Formula & Space group & Functional & Result \\
\hline
Au$_3$Al$_3$SeS$_5$ & Cm & r²SCAN & volume of the unit cell (24 atoms) 478.7 Å³ \\
LiBeN & Pnma & HSE06 & cell volume V 81.84 Å³; number of formula units Z 4 \\
BaCa$_5$Ga$_2$O$_2$ & I4/mmm & AM05 & unit cell volume 457.4 Å³; number of formula units Z 2 \\
FeTi$_2$Si$_2$ & P4/mbm & r²SCAN & unit cell volume (Z = 2) 140.1 Å³ \\
Sn2NF4I & Pmmm & PBE+D3(BJ) & cell volume V (8 atoms) 190.7 Å³ \\
C$_{34}$H$_{28}$N$_4$ & C2/m & rVV10 & unit cell volume (Z = 2) 1268 Å³ \\
HfIrCoAl & F$\bar{4}$3m & PET-OMat-S (machine-learned potential) & unit-cell volume (16 atoms) 239.6 Å³; volume per atom 14.98 Å³ \\
MnCoLiAu$_6$ & Cm & PBEsol & conventional cell volume 278.9 Å³; number of formula units Z 2 \\